Cs2SeI4 (I4/mmm) by r2SCAN+rVV10 => gap slope with pressure -113 meV/GPa, calculated gap slope with log volume 1.09 eV, calculated least direct gap slope with log volume 0.75 eV, hydrostatic bulk modulus 9.6 GPa
MgMn4Cr2O12 (C2) by r2SCAN+U+rVV10 => gap slope with pressure -2.7 meV/GPa, calculated gap slope with log volume 0.18 eV, calculated least direct gap slope with log volume 0.08 eV, log moment slope with log volume 0.14, hydrostatic bulk modulus 65.9 GPa